DFT results

coesite (SiO2) in C2/c / Boltzmann equation in r2SCAN+rVV10 / relative coherence contribution to the lattice thermal conductivity at 300 K (BTE, r2SCAN): 7.48 % / max-to-min anisotropy ratio of the phonon thermal conductivity at 300 K from r²SCAN BTE calculations: 1.58 / lattice thermal conductivity along the least conductive direction at 300 K (BTE, r2SCAN): 6.61 W/(m K) / mean relative spectral width of the phonon modes at 300 K from Boltzmann transport theory at the r²SCAN level: 1.23 % / average κ_lat (r2SCAN+vdW, 300 K): 8.28 W/(m K) [observed: SiO2 (amorphous, fused quartz glass): thermal conductivity = 1.4 W/(m K)]
SnGeO₄ in Cmmm, orthorhombic / Boltzmann equation in r2SCAN / relative coherence contribution to the lattice thermal conductivity at 300 K (BTE, r2SCAN): 1.00 % / max-to-min anisotropy ratio of the phonon thermal conductivity at 300 K from r²SCAN BTE calculations: 1.49 / lattice thermal conductivity along the least conductive direction at 300 K (BTE, r2SCAN): 25.78 W/(m K) / mean relative spectral width of the phonon modes at 300 K from Boltzmann transport theory at the r²SCAN level: 1.10 % / average lattice thermal conductivity at 300 K from the Boltzmann transport equation with r2SCAN: 33.24 W/(m K)
MgSiAsP in I2₁2₁2₁, orthorhombic / Boltzmann equation in r2SCAN / relative coherence contribution to the lattice thermal conductivity at 300 K (BTE, r2SCAN): 0.63 % / max-to-min anisotropy ratio of the phonon thermal conductivity at 300 K from r²SCAN BTE calculations: 1.16 / lattice thermal conductivity along the least conductive direction at 300 K (BTE, r2SCAN): 16.44 W/(m K) / mode-averaged phonon linewidth normalized by frequency at 300 K with the r2SCAN meta-GGA: 0.6 % / average lattice thermal conductivity at 300 K from the Boltzmann transport equation with r2SCAN: 17.65 W/(m K)
Ag₂CuAsS₄ in Pc, monoclinic / Boltzmann equation in r2SCAN / relative coherence contribution to the lattice thermal conductivity at 300 K (BTE, r2SCAN): 33.00 % / max-to-min anisotropy ratio of the phonon thermal conductivity at 300 K from r²SCAN BTE calculations: 1.29 / lattice thermal conductivity along the least conductive direction at 300 K (BTE, r2SCAN): 0.38 W/(m K) / mean relative spectral width of the phonon modes at 300 K from Boltzmann transport theory at the r²SCAN level: 6.70 % / average lattice thermal conductivity at 300 K (r2SCAN): 0.44 W/(m K)